With r2SCAN meta-GGA, we obtain for α-Zr [P63/mmc] a phonon contribution to the basal-plane electrical resistivity at 300 K of 44.48 μΩ-cm, an e-ph resistivity at 300 K (I ∥ c) of 37.89 μΩ-cm, a λ_ep of 0.529 and an average distance an electron travels between collisions at 300 K of 3.935 nm. Experimentally, Zr (P63/mmc) has a resistivity of 41 μΩ cm (α, hcp, 298 K), a resistivity of 42.9 μΩ cm (298 K) and an electron–phonon coupling constant of 0.41 (empirical value).

With r2SCAN+rVV10, we obtain for InAlF4 [P4/mmm] a net magnetization of 0.00 μB/atom.

With r2SCAN meta-GGA, we obtain for NiGaGe [F-43m] an atomic volume of 14.8 Å³ per atom.

Calculations on Ba2P2Se6 [P21/c] with r2SCAN+rVV10 yield a computed smallest direct gap of 2.62 eV.